Simulation summary

Cs2Lu2Bi2S [I4/mmm, #139] by r2SCAN => volume of the conventional unit cell 532.1 Å³, number of formula units Z 2
CdHgSeTe [R3m] by PBEsol => cell volume V (hexagonal axes) 376.8 Å³, number of formula units Z 3, volume per atom 31.40 Å³
Pt2SnSiSe2 [P21, #4] by r2SCAN+rVV10 => volume of the unit cell 230.3 Å³, number of formula units Z 2, volume per atom 19.19 Å³
V6Ni3Pt [Amm2, #38] by SOGGA => unit cell volume 243.8 Å³, number of atoms in the cell 20
MnO(OH) [P212121, #19] by r2SCAN+U => cell volume V (16 atoms) 132.3 Å³
KLaSn2O6 [P4/mmm] by WC => cell volume V (Z = 1) 133.3 Å³, volume per atom 13.33 Å³
Pt3Ni2Au [P4/mmm, #123] by LDA (remark: doubtful) => cell volume V 81.55 Å³, number of formula units Z 1
Al2PAs [R3m] by LDA => unit-cell volume (hexagonal axes) 254.4 Å³, number of formula units Z 3
PdNiIn4 [P4/mmm, #123] by HSE12s+SOC => unit cell volume (Z = 1) 123.4 Å³
Ge4Sn [C2/m, #12] by PBE => unit cell volume 524.9 Å³, number of formula units Z 4
TiO(NO3)2 [I-4, #82] by r2SCAN+rVV10 => unit cell volume 1245 Å³, number of atoms in the cell 80, volume per atom 15.56 Å³
Ca2Sn2Se3Te3 [Cm, #8] by PBEsol => cell volume V 589.7 Å³, number of formula units Z 2
Cu2InSb [Pmn21, #31] by PBE => volume of the unit cell (8 atoms) 151.6 Å³
ThRhBi [F-43m, #216] by PBE => volume of the unit cell (12 atoms) 317.0 Å³, volume per atom 26.42 Å³
MgAg6Al [P4/mmm, #123] by r2SCAN => volume of the conventional unit cell (8 atoms) 136.4 Å³, volume per atom 17.05 Å³
AuZn2 [Immm] by r2SCAN => cell volume (Z = 2) 91.81 Å³